DFT results

compound & symmetry & experiment & theory & cohesive energy in the random-phase approximation [eV/atom] & RPA energy of formation ΔE$_f$ [eV/atom] \\
\hline
BaPb & Cmcm & formation enthalpy -150 kJ/mol & the RPA on formation and cohesion (on r2SCAN's orbitals) & 3.09 & -0.694 \\
chalcopyrite GaCuS$_2$ & - & - & the RPA on formation and cohesion (on r2SCAN's orbitals) & 3.61 & -0.743 \\